Computed values

When a-Co61Fe5B34 (at.%) is calculated with DFT (r2SCAN) (remark: a learned potential made the glass), the vibrational entropy at 300 K is 2.60 k_B per atom and the vibrational zero-point energy is 58.0 meV per atom.